Calculated properties

1. MoFeO3 [R3c]: r2SCAN+U maximum altermagnetic spin splitting 0.22 eV, mean altermagnetic spin-splitting energy ⟨ΔE⟩ 0.039 eV, altermagnetic (AM) stabilisation energy ΔE = min(E_non-AM) − min(EAM) 0.1 meV per magnetic atom